crystal; symmetry; functional; remark; result
MgNbFe2; Fm-3m, #225; HSE03; another spin order may be lower; net magnetic moment per formula unit 5.07 μB
K2AgMnBr6; C2/m; r²SCAN+U+rVV10; -; total magnetic moment per formula unit 4.0 μB
CsVF3; Pm-3m, #221; HSE06; -; total spin moment 0.00 μB/formula unit
IrTeCl; P63mc, #186; r²SCAN+rVV10; -; net moment per formula unit 0.00 μB